## cubic GaY3N (space group Pm-3m), +0.8% strain applied along the [001] axis
GGA-PBEsol results
resistivity times mean free path, ρλ (along c): 22.13 10⁻¹⁶ Ω m²
energy relative to the unstrained cell: 0.793 meV/atom
uniaxial stress, positive in tension: 1.506 GPa

## tetragonal Pd2NbZr3 (space group P4/mmm)
r²SCAN results
resistivity times mean free path, ρλ (along c): 11.53 10⁻¹⁶ Ω m²

## trigonal NbTiP2 (space group P-3m1)
r²SCAN results
resistivity times mean free path, ρλ (along c): 8.911 10⁻¹⁶ Ω m²

## tetragonal NbHfO4 (space group I-4m2), under an applied pressure of 8 GPa
r²SCAN results
resistivity times mean free path, ρλ (along c): 68.55 10⁻¹⁶ Ω m²

## rhombohedral AgPd3Ca2 (space group R-3m)
r²SCAN results
resistivity times mean free path, ρλ (along c): 15.13 10⁻¹⁶ Ω m²

## SrCdIn2Ge (space group I4mm)
r²SCAN results
resistivity times mean free path, ρλ (along c): 43.12 10⁻¹⁶ Ω m²

## HfTa2CN2 (space group I4mm)
r²SCAN results
resistivity times mean free path, ρλ (along c): 96.04 10⁻¹⁶ Ω m²

## tetragonal Ti2C (space group P42/mnm), at the lattice parameters of Zr2C
GGA-PBEsol results
resistivity times mean free path, ρλ (along c): 10.11 10⁻¹⁶ Ω m²